NiPd₂Cu (P4/mmm), (211) slab by GGA-PBEsol → work function 4.98 eV
TiCoPt (Cmcm), (010) slab by r²SCAN → work function 4.68 eV
Ta4Ga2N (P4/mmm), (102) surface by r²SCAN → work function 3.89 eV
ThSc₂ (R3̄m), (0001) slab by r²SCAN → work function 3.62 eV